Crystal & Space group & Method & Cell volume (20 atoms) [Å³] & Volume per atom [Å³] \\
\hline
SrYAlTiO$_6$ & Pc & r²SCAN & 220.0 & 11.00 \\